First-principles data

At the PBE+D3(BJ) level, a sheet of hexagonal GaTe (P63/mmc) (1 layer) shows a cleaving energy of 0.31 J m⁻².
According to r²SCAN+D3(BJ), an atomically thin sheet of monoclinic tungsten molybdenum rhenium sulfide W2MoReS8 (Pm) (1-layer-thick film) has a cleaving energy of 0.45 J m⁻².
According to PBE+D3(BJ), an atomically thin sheet of 3R-MoSe2 (N = 4 layers) has a cleaving energy of 0.58 J m⁻².
At the PBE+D3(BJ) level, an atomically thin sheet of trigonal zirconium telluride ZrTe2 (P-3m1) (N = 3 layers) shows a cleaving energy of 0.61 J m⁻².
According to revPBE+D3(BJ), an atomically thin sheet of trigonal SnSSe (P3m1) (N = 3 layers) has a cleaving energy of 0.63 J m⁻².
According to LDA, an atomically thin sheet of monoclinic Sn2SSe (P2_1/m) (N = 2 layers) has a cleaving energy of 0.44 J m⁻².
According to MACE-MPA-0+D3(BJ) (machine-learned potential), an atomically thin sheet of rhombohedral WSTe (R3m) (1-layer-thick film) has a cleaving energy of 0.77 J m⁻².
According to rev-vdW-DF2, a sheet of PbO (Pmn21) (3 layers) has a cleaving energy of 0.28 J m⁻².
At the PBE+D3(BJ) level, an atomically thin sheet of trigonal HfSSe (P3m1) (1-layer-thick film) shows a cleaving energy of 0.41 J m⁻².
According to MS2, an atomically thin sheet of rhombohedral InSbSe3 (R3m) (N = 2 layers) (remark: doubtful: it includes the strain energy of another functional's geometry) has a cleaving energy of 0.02 J m⁻².
At the PBE+D3(BJ) level, an atomically thin sheet of 2H-SnS2 (N = 3 layers) shows a cleaving energy of 0.34 J m⁻².
At the r²SCAN+rVV10 level, a sheet of GeH (P-3m1) (3 layers) shows a cleaving energy of 0.19 J m⁻².